Q: What does r2SCAN meta-GGA give for BaBF$_{5}$ (space group Amm2, no. 38) (remark: has imaginary modes; without LO-TO splitting)?
A: The highest Γ-point phonon frequency is 1088 cm⁻¹.

Task: estimate the PET-OMAD-S+D3(BJ) (machine-learned potential) result for Mg$_{2}$GeSiN$_{4}$ (space group I$\bar{4}$, no. 82) (remark: without LO-TO splitting).
Answer: highest Γ-point phonon frequency 816 cm⁻¹

Q: What does r2SCAN meta-GGA give for BeTl$_{2}$F$_{4}$ (space group Pnma, no. 62) (remark: without LO-TO splitting)?
A: The highest Γ-point phonon frequency is 835 cm⁻¹.

Q: What does SevenNet-l3i5 (machine-learned potential) give for Hf2Mn3Fe (space group R-3m) (+2% uniaxial strain along [0001]) (remark: without LO-TO splitting)?
A: The highest Γ-point phonon frequency is 270 cm⁻¹.

Task: estimate the DFT (PBEsol) result for TiCdBr$_{6}$ (space group R$\bar{3}$, no. 148) (remark: without LO-TO splitting).
Answer: highest Γ-point phonon frequency 227 cm⁻¹

Q: What does MACE-MPA-0 (machine-learned potential) give for GaTi$_{4}$C$_{2}$S (space group P$\bar{6}$m2, no. 187) (remark: without LO-TO splitting)?
A: The highest Γ-point phonon frequency is 514 cm⁻¹.

Q: What does r2SCAN meta-GGA give for HgCd$_{2}$SeTe$_{2}$ (space group Cm, no. 8) (strained +2.25% in shear between [001] and [010]) (remark: without LO-TO splitting)?
A: The highest Γ-point phonon frequency is 173 cm⁻¹.

Q: What does PET-OMAD-S (machine-learned potential) give for CdKP (space group P6$_{3}$/mmc, no. 194) (remark: without LO-TO splitting)?
A: The highest Γ-point phonon frequency is 273 cm⁻¹.

Q: What does DFT (PBEsol) give for MgGeF$_{4}$ (space group Amm2, no. 38) (remark: without LO-TO splitting)?
A: The highest Γ-point phonon frequency is 418 cm⁻¹.

Task: estimate the r2SCAN meta-GGA result for AgCuBeGeTe$_{4}$ (space group I$\bar{4}$, no. 82) (remark: without LO-TO splitting).
Answer: highest Γ-point phonon frequency 436 cm⁻¹

Q: What does MEAM (force field) give for L12 Pd$_{3}$Fe (pressurized to 10 GPa) (remark: without LO-TO splitting)?
A: The highest Γ-point phonon frequency is 226 cm⁻¹.

Task: estimate the r2SCAN+U result for NiRhF6 (space group R-3) (remark: without LO-TO splitting).
Answer: highest Γ-point phonon frequency 601 cm⁻¹

Task: estimate the PET-OMat-S (machine-learned potential) result for PbHgSSe (space group P6$_{3}$mc, no. 186) (remark: without LO-TO splitting).
Answer: highest Γ-point phonon frequency 178 cm⁻¹

Q: What does PET-OMat-S (machine-learned potential) give for AgYS$_{2}$ (space group P2$_{1}$2$_{1}$2$_{1}$, no. 19) (remark: without LO-TO splitting)?
A: The highest Γ-point phonon frequency is 319 cm⁻¹.

Q: What does r2SCAN meta-GGA give for In$_{2}$Zn$_{5}$S$_{8}$ (space group I$\bar{4}$m2, no. 119) (remark: without LO-TO splitting)?
A: The highest Γ-point phonon frequency is 345 cm⁻¹.

Task: estimate the r2SCAN meta-GGA result for Ir$_{2}$CaBa$_{7}$O$_{12}$ (space group R32, no. 155) (remark: without LO-TO splitting).
Answer: highest Γ-point phonon frequency 562 cm⁻¹